| formula | functional | mass density [g/cm³] | energy relative to competing phases [meV atom⁻¹] |
|---|---|---|---|
| double perovskite Ba₂NiMoO₆ | r2SCAN+U+rVV10 | 6.72 | -34 |